Compound	Symmetry	Theory	Result
cubic Ga27As26N	F-43m	r2SCAN	conventional cell volume 4802 Å³; number of formula units Z 4
monoclinic Mg16Ge16Sb31H	P2	HSEsol	conventional cell volume (Z = 1) 1936 Å³
rhombohedral Nb2CSi	R-3m	PBEsol	conventional cell volume (hexagonal axes, Z = 3) 166.9 Å³; volume per atom 13.91 Å³
monoclinic AlTlMg10	C2	r2SCAN	conventional cell volume 525.0 Å³; number of atoms in the cell 24; volume per atom 21.87 Å³
tetragonal ZnMgO2	P-4m2	LDA	conventional cell volume 46.51 Å³; number of atoms in the cell 4; volume per atom 11.63 Å³
rhombohedral InSbSe2Te	R3m	PET-MAD-S 1.6+D3(BJ) (machine-learned potential)	conventional cell volume (hexagonal axes, Z = 3) 411.8 Å³; volume per atom 27.45 Å³
rhombohedral Al2Ta5C3	R-3m	LAK	conventional cell volume (hexagonal axes, 30 atoms) 418.2 Å³
tetragonal PtCo2Nb2	P4/mbm	r2SCAN	conventional cell volume 141.4 Å³; number of formula units Z 2
orthorhombic VMoW2S8	Pmm2	PBE+D3(BJ)	conventional cell volume 204.9 Å³; number of formula units Z 1
monoclinic Zn2MgS3	Cc	LDA	conventional cell volume 473.0 Å³; number of atoms in the cell 24
tetragonal BiGaPt2Zr2	I-42d	r2SCAN+rVV10	conventional cell volume 507.1 Å³; number of formula units Z 4; volume per atom 21.13 Å³
Cs2MgI2Cl2	I4/mmm	SCAN+rVV10	conventional cell volume (14 atoms) 505.3 Å³